First-principles data

When La3In2Ga (P-3m1) is calculated with DFT-r2SCAN, the shear elastic modulus is 23.6 GPa, the Young's modulus of elasticity is 61.6 GPa, the negative ratio of transverse to axial strain is 0.31, the density is 6.69 g/cc, the K is 52.7 GPa and the universal anisotropy index (5G_V/GR + KV/KR − 6) is 2.3.
When 3R-zirconium dichloride is calculated with r²SCAN+rVV10, the averaged Zr self-IFC is 245 N/m and the averaged Cl self-IFC is 116 N/m.
When Ta2NbFe8Ga (P3m1) is calculated with DFT-r2SCAN, the Fermi-level density of states is 0.66 per eV per atom.
When Mg2CdZnSe4 (Amm2) is calculated with r²SCAN+D4, the min. optical phonon freq. at Γ (imag. as negative) is 38.86 cm-1, the mean clamped-ion dielectric constant is 5.219 and the static refractive index n(0) averaged over directions is 2.285.
When a (010) slab of dihafnium nitride (Pnnm) (10.9 Å thin film) is calculated with optB88-vdW, the work function is 3.6 eV.
When Hf2ZrPt4Sb4 (I-42m) is calculated with HSE06 with spin–orbit coupling, the Seebeck coefficient S of the undoped material at 900 K is 1 uV/K.
We ran r²SCAN+rVV10 on the MoN (10-10)/KZnF3 (100) interface and found that its shortest distance across the interface is 1.92 Å.
When La2Ni3Zn (Fmmm) is calculated with DFT-r2SCAN, the zinc 3d occupation number per atom is 9.9 and the normalized first moment of the occupied Zn 3d projected density of states about EF is -7.50 eV.